Computed values

CrCu3Fe3O15Sc5 (No. 157) was studied in r2SCAN+U, where its unit-cell volume (27 atoms) equals 318.3 Å³.

Within r2SCAN+SOC, Mo2N2TaW (No. 99) is found to have a unit-cell volume (6 atoms) of 72.79 Å³.

Within r2SCAN, BaCuSe3Y (No. 11) is found to have a unit-cell volume of 326.0 Å³ and a number of formula units Z of 2.

Within MACE-MPA-0 (machine-learned potential), CrCoCu (Imm2) (remark: doubtful: it relaxed to a cell whose proportions differ from the given one's by over 8%) is found to have a unit-cell volume of 68.47 Å³ and a number of formula units Z of 2.

KNa2SbSe3S (Cm) was studied in PET-MAD-S 1.6 (machine-learned potential), where its unit-cell volume (Z = 2) equals 447.3 Å³.

In3BN4 (P3m1) was studied in PBEsol, where its unit-cell volume equals 105.1 Å³ and its number of formula units Z equals 1.

Within LDA, RhRuTa2 (No. 123) is found to have a unit-cell volume (Z = 1) of 60.76 Å³.

Within PBEsol, Be2MgP2 (No. 164) is found to have a unit-cell volume (5 atoms) of 70.40 Å³ and a volume per atom of 14.08 Å³.